Computed values

Calculations on MgCdHg₂Se₄ (I4̄2m) (+1.6% strain along [100], no Poisson relaxation) with PET-OMAD-S+D3(BJ) (machine-learned potential) yield a lowest optical-branch frequency at the BZ center (negative for an imaginary mode) of 17.27 cm-1. With PET-OMat-S (machine-learned potential), we obtain for LiSrP (P4/nmm) a lowest optical-branch frequency at the BZ center (negative for an imaginary mode) of 99.06 cm-1, an isotropic average of the lattice thermal conductivity tensor at room temperature of 3.395 W/m-K, a κ_L (⊥ c, 300 K) of 3.726 W/m-K, a c-axis lattice thermal conductivity at room temperature of 2.733 W/m-K and an average κ_L at room temperature (isotopically pure) of 3.442 W/m-K. With MACE-MPA-0 (machine-learned potential), we obtain for InP₂O₄Br (P4/mmm) a lowest optical-branch frequency at the BZ center (negative for an imaginary mode) of -465.5 cm-1. With PET-MAD-S 1.6 (machine-learned potential), we obtain for Pd4Ag2MgZn (P4/mmm) a lowest optical-branch frequency at the BZ center (negative for an imaginary mode) of 92.03 cm-1. With Stillinger-Weber (force field), we obtain for Hg₃Zn₂Te₅ (R3m) a lowest optical-branch frequency at the BZ center (negative for an imaginary mode) of 22.95 cm-1. Calculations on Sn₆In₆P₂N (C2/m) with PET-OMat-S (machine-learned potential) yield a lowest optical-branch frequency at the BZ center (negative for an imaginary mode) of -153.0 cm-1. Calculations on CdIn₄As₄S (R3m) with DFT (PBEsol) yield a lowest optical-branch frequency at the BZ center (negative for an imaginary mode) of 29.04 cm-1, an isotropic average of the lattice thermal conductivity tensor at room temperature of 13.93 W/m-K, a κ_L (⊥ c, 300 K) of 15.04 W/m-K and an average κ_L at room temperature (isotopically pure) of 14.05 W/m-K. With r2SCAN meta-GGA, we obtain for C16 Zr2Ni (I4/mcm) (+2.25% uniaxial strain along [110]) a lowest optical-branch frequency at the BZ center (negative for an imaginary mode) of 121.7 cm-1.